{"formula": "Sn4CuAg", "sg": "P4/mmm", "xc": "GGA-PBEsol", "unit cell volume [Å³]": 140.0, "number of atoms in the cell": 6}
{"formula": "PdAs2S4", "sg": "C2/c", "xc": "r²SCAN+rVV10", "volume of the conventional unit cell (Z = 4) [Å³]": 654.1}
{"formula": "Y5HfN6", "sg": "C2/m", "xc": "r²SCAN", "conventional cell volume [Å³]": 335.8, "number of atoms in the cell": 24}
{"formula": "Rb3Sc2CrO6", "sg": "R-3m", "xc": "GGA-PBEsol", "unit cell volume (hexagonal axes) [Å³]": 495.7, "number of atoms in the cell": 36}
{"formula": "VRu2Ge", "sg": "Fm-3m", "xc": "AM05", "volume of the conventional unit cell (Z = 4) [Å³]": 209.8, "volume per atom [Å³]": 13.11}
{"formula": "Mg2Zn", "sg": "I4/mmm", "xc": "GGA-PBE", "unit cell volume [Å³]": 118.1, "number of formula units Z": 2}
{"formula": "Mo2W2SSe7", "sg": "P3m1", "xc": "PET-MAD-S 1.6+D3(BJ) (machine-learned potential)", "unit cell volume [Å³]": 243.9, "number of atoms in the cell": 12}
{"formula": "Cd3ZnTeSe3", "sg": "R3m", "xc": "MACE-MPA-0 (machine-learned potential)", "cell volume (hexagonal axes) [Å³]": 719.4, "number of formula units Z": 3, "volume per atom [Å³]": 29.97}
{"formula": "Y6Ga2Al", "sg": "P-62m", "xc": "r²SCAN+SOC", "conventional cell volume [Å³]": 242.2, "number of formula units Z": 1}
{"formula": "rock-salt ZrN", "xc": "r²SCAN+rVV10", "cell volume V (Z = 4) [Å³]": 95.92}
{"formula": "LaK6Sb3", "sg": "C2/m", "xc": "r²SCAN+rVV10", "unit cell volume (Z = 4) [Å³]": 1629}
{"formula": "TaAsSe", "sg": "Immm", "xc": "GGA-PBEsol", "unit cell volume (12 atoms) [Å³]": 220.8}